r2SCAN meta-GGA predicts that Ti3GeO8 (C222) (remark: signs depend on the cell's orientation) has an electrooptic constant r63 of -6.55 pm/V, an electrooptic constant r41 of -5.27 pm/V and an electrooptic constant r52 of -3.48 pm/V. r2SCAN and r2SCAN+rVV10 gives Ag2CdSSe3Si (No. 8) (remark: signs depend on the cell's orientation) an electrooptic constant r51 of 2.62 pm/V, an electrooptic constant r13 of 2.35 pm/V, an electrooptic constant r23 of -2.32 pm/V, an electrooptic constant r42 of -2.28 pm/V, an electrooptic constant r11 of 1.43 pm/V and an electrooptic constant r31 of 1.00 pm/V. r2SCAN meta-GGA predicts that NiRuSb2Ti2 (No. 122) (remark: signs depend on the cell's orientation) has an electrooptic constant r63 of 1.28 pm/V and an electrooptic constant r41 of 1.15 pm/V. r2SCAN meta-GGA gives AsP3Sn2Zn2 (No. 5) (remark: signs depend on the cell's orientation) an electrooptic constant r12 of -2.16 pm/V, an electrooptic constant r61 of -2.16 pm/V, an electrooptic constant r32 of 2.06 pm/V, an electrooptic constant r43 of 2.05 pm/V, an electrooptic constant r41 of 1.79 pm/V and an electrooptic constant r52 of 1.70 pm/V. r2SCAN meta-GGA gives As3O9Y (No. 9) (remark: signs depend on the cell's orientation) an electrooptic constant r21 of -0.44 pm/V, an electrooptic constant r31 of 0.31 pm/V, an electrooptic constant r53 of 0.29 pm/V and an electrooptic constant r51 of 0.25 pm/V. r2SCAN meta-GGA gives AsO4TlZn (No. 4) (remark: signs depend on the cell's orientation) an electrooptic constant r22 of -2.59 pm/V, an electrooptic constant r43 of 1.54 pm/V, an electrooptic constant r32 of 1.16 pm/V, an electrooptic constant r52 of -0.73 pm/V, an electrooptic constant r41 of 0.60 pm/V and an electrooptic constant r61 of 0.59 pm/V. r2SCAN and r2SCAN+rVV10 gives CuGeLa3Se7 (No. 173) (remark: signs depend on the cell's orientation) an electrooptic constant r51 of 1.00 pm/V, an electrooptic constant r13 of 0.84 pm/V, an electrooptic constant r33 of -0.23 pm/V and an electrooptic constant r41 of -0.16 pm/V. r2SCAN and r2SCAN+rVV10 gives Cd2HgS3 (No. 9) (remark: signs depend on the cell's orientation) an electrooptic constant r33 of 8.17 pm/V, an electrooptic constant r21 of 5.49 pm/V, an electrooptic constant r62 of 5.09 pm/V, an electrooptic constant r11 of -4.81 pm/V, an electrooptic constant r23 of -4.23 pm/V and an electrooptic constant r51 of -3.69 pm/V. r2SCAN meta-GGA gives Ba2KO15P5 (No. 7) (remark: signs depend on the cell's orientation) an electrooptic constant r11 of -0.87 pm/V, an electrooptic constant r13 of -0.62 pm/V, an electrooptic constant r23 of -0.49 pm/V, an electrooptic constant r53 of 0.47 pm/V, an electrooptic constant r33 of 0.47 pm/V and an electrooptic constant r42 of -0.38 pm/V. r2SCAN meta-GGA predicts that β-F6Na2Th (remark: signs depend on the cell's orientation) has an electrooptic constant r11 of 0.84 pm/V and an electrooptic constant r41 of 0.15 pm/V. r2SCAN meta-GGA predicts that AgBF6Pd (No. 1) (remark: signs depend on the cell's orientation) has an electrooptic constant r23 of 4.71 pm/V, an electrooptic constant r13 of 3.90 pm/V, an electrooptic constant r52 of 2.54 pm/V, an electrooptic constant r21 of 1.90 pm/V, an electrooptic constant r31 of -0.99 pm/V and an electrooptic constant r41 of 0.96 pm/V. r2SCAN meta-GGA gives Na6P4Pb3S16 (No. 160) (remark: signs depend on the cell's orientation) an electrooptic constant r33 of 9.18 pm/V, an electrooptic constant r22 of 5.88 pm/V, an electrooptic constant r13 of 4.04 pm/V and an electrooptic constant r51 of 2.89 pm/V. r2SCAN and r2SCAN+rVV10 gives KLaGeSe4 (P21) (remark: signs depend on the cell's orientation) an electrooptic constant r22 of -3.79 pm/V, an electrooptic constant r32 of 1.80 pm/V, an electrooptic constant r52 of -0.82 pm/V, an electrooptic constant r12 of 0.80 pm/V, an electrooptic constant r61 of 0.74 pm/V and an electrooptic constant r43 of 0.67 pm/V. r2SCAN meta-GGA gives Mg2N8Si5 (No. 9) (remark: signs depend on the cell's orientation) an electrooptic constant r53 of -0.30 pm/V, an electrooptic constant r33 of 0.25 pm/V, an electrooptic constant r11 of 0.24 pm/V, an electrooptic constant r21 of 0.20 pm/V, an electrooptic constant r13 of -0.15 pm/V and an electrooptic constant r51 of -0.14 pm/V. r2SCAN and r2SCAN+rVV10 gives Al2MgSe2Te2 (No. 5) (remark: signs depend on the cell's orientation) an electrooptic constant r12 of -2.33 pm/V, an electrooptic constant r43 of 2.21 pm/V, an electrooptic constant r61 of -2.08 pm/V, an electrooptic constant r32 of 1.75 pm/V, an electrooptic constant r22 of -0.43 pm/V and an electrooptic constant r52 of -0.36 pm/V. r2SCAN meta-GGA predicts that N3SrW (No. 1) (remark: signs depend on the cell's orientation) has an electrooptic constant r41 of 0.96 pm/V, an electrooptic constant r22 of -0.95 pm/V, an electrooptic constant r63 of 0.92 pm/V, an electrooptic constant r52 of 0.76 pm/V, an electrooptic constant r62 of 0.66 pm/V and an electrooptic constant r21 of 0.54 pm/V. r2SCAN meta-GGA gives As3Ge2Mg2P (No. 5) (remark: signs depend on the cell's orientation) an electrooptic constant r52 of -2.38 pm/V and an electrooptic constant r22 of -0.37 pm/V. r2SCAN meta-GGA predicts that Be3ClLi4O12P3 (No. 218) (remark: signs depend on the cell's orientation) has an electrooptic constant r41 of -0.33 pm/V. r2SCAN meta-GGA predicts that O7ScSi2Y (No. 5) (remark: signs depend on the cell's orientation) has an electrooptic constant r12 of 0.08 pm/V and an electrooptic constant r22 of -0.07 pm/V. r2SCAN and r2SCAN+rVV10 predicts that SSe2 (No. 5) (remark: signs depend on the cell's orientation) has an electrooptic constant r52 of 0.74 pm/V and an electrooptic constant r41 of 0.74 pm/V. r2SCAN meta-GGA gives Ba5Bi2O10 (No. 9) (remark: signs depend on the cell's orientation) an electrooptic constant r42 of 3.09 pm/V, an electrooptic constant r51 of -2.73 pm/V, an electrooptic constant r53 of 2.72 pm/V, an electrooptic constant r31 of 2.63 pm/V, an electrooptic constant r11 of -2.53 pm/V and an electrooptic constant r62 of -2.20 pm/V. r2SCAN meta-GGA predicts that Lu5Y11O24 (P1) (remark: signs depend on the cell's orientation) has an electrooptic constant r31 of -0.13 pm/V, an electrooptic constant r21 of -0.09 pm/V, an electrooptic constant r32 of -0.07 pm/V, an electrooptic constant r62 of -0.06 pm/V, an electrooptic constant r53 of -0.04 pm/V and an electrooptic constant r22 of 0.04 pm/V. r2SCAN meta-GGA predicts that BaCa3Si10O6N12 (P1) (remark: signs depend on the cell's orientation) has an electrooptic constant r31 of 0.82 pm/V, an electrooptic constant r53 of 0.62 pm/V, an electrooptic constant r52 of 0.50 pm/V, an electrooptic constant r51 of -0.48 pm/V, an electrooptic constant r33 of -0.39 pm/V and an electrooptic constant r63 of 0.36 pm/V. r2SCAN meta-GGA predicts that F7LaSn (No. 4) (remark: signs depend on the cell's orientation) has an electrooptic constant r63 of -0.05 pm/V and an electrooptic constant r41 of -0.02 pm/V. r2SCAN meta-GGA gives Cu2Ga2SSe3 (No. 5) (remark: signs depend on the cell's orientation) an electrooptic constant r61 of 1.96 pm/V and an electrooptic constant r22 of -0.38 pm/V. r2SCAN meta-GGA gives Y2P4O13 (C2221) (remark: signs depend on the cell's orientation) an electrooptic constant r63 of 0.05 pm/V, an electrooptic constant r41 of -0.01 pm/V and an electrooptic constant r52 of 0.00 pm/V.